CrGeSbO6 [P42nm] by HSE06 hybrid DFT -> cell volume V 183.6 Å³, number of formula units Z 2
orthorhombic IrB2 [Pmmn, No. 59] by r2SCAN meta-GGA -> cell volume V 57.48 Å³, number of formula units Z 2, volume per atom 9.580 Å³
monoclinic GeC [P2/m, No. 10] by PET-OMat-S (machine-learned potential) -> cell volume V (Z = 2) 66.92 Å³
rhombohedral Tl2HfF6 [R3m, No. 160] by r2SCAN meta-GGA -> cell volume V (hexagonal axes) 625.6 Å³, number of atoms in the cell 27
orthorhombic SnSiC2 [Pmm2, No. 25] by DFT (PBEsol) -> cell volume V (4 atoms) 58.93 Å³, volume per atom 14.73 Å³
TiNbFe4 [P-3m1] by DFT (PBEsol) -> cell volume V (12 atoms) 145.8 Å³
rhombohedral ZnCN2 [R-3m, No. 166] by SCAN+rVV10 -> cell volume V (hexagonal axes, Z = 3) 125.2 Å³, volume per atom 10.43 Å³
orthorhombic Pd2B [Pnnm, No. 58] by MACE-MPA-0 (machine-learned potential) -> cell volume V 78.62 Å³, number of atoms in the cell 6
orthorhombic Ca3Hf2TiIr3Ga3 [Imm2, No. 44] by PET-OMat-S+D3(BJ) (machine-learned potential) -> cell volume V (Z = 2) 408.1 Å³, volume per atom 17.00 Å³
orthorhombic Cs2Se3 [Cmc2_1, No. 36] by DFT-LDA -> cell volume V 665.4 Å³, number of formula units Z 4
rhombohedral RhCu5 [R32, No. 155] by DFT (PBEsol) -> cell volume V (hexagonal axes) 212.7 Å³, number of atoms in the cell 18
CuAl2-type Ta2Ni by optB86b-vdW -> cell volume V (Z = 4) 185.4 Å³
ReBr2Cl2 [P2/m] by HSE06+D3 -> cell volume V 241.8 Å³, number of formula units Z 2
tetragonal LuPb2AsSe6 [P4/mmm, No. 123] by SevenNet-0 (machine-learned potential) -> cell volume V 282.7 Å³, number of formula units Z 1, volume per atom 28.27 Å³
tetragonal Nb2OTe2 [P4/mmm, No. 123] by r²SCAN+rVV10 -> cell volume V (5 atoms) 142.0 Å³
trigonal NbAl5 [P-3m1, No. 164] by PET-MAD-S 1.6 (machine-learned potential) -> cell volume V 197.1 Å³, number of atoms in the cell 12